DFT results

* Ga2Mn3Lu3Si (space group #189): r²SCAN mean Bader basin volume (Lu) 15.6 Å³, mean Bader basin volume (Mn) 16.5 Å³, mean Bader basin volume (Ga) 24.9 Å³, mean Bader basin volume (Si) 22.6 Å³
* ZrBa2S2Te2 (space group #139): LAK (remark: doubtful: it includes the strain energy of another functional's geometry) energy of formation -2.0 eV per atom